trigonal SrCu₂Se₂ [P3̄m1, No. 164] | PBEsol | cell volume V (Z = 1) 101.4 Å³
ramsdellite-type TiO₂ | r2SCAN+rVV10 | cell volume V (Z = 4) 133.3 Å³ | volume per atom 11.11 Å³